Simulation summary

NaLi2As (space group I-4m2) by DFT (r2SCAN) -> unit cell volume 400.8 Å³, number of formula units Z 6
TaW2MoCo2 (space group Fmm2, No. 42) by SevenNet-l3i5 (machine-learned potential) -> unit cell volume 347.7 Å³, number of formula units Z 4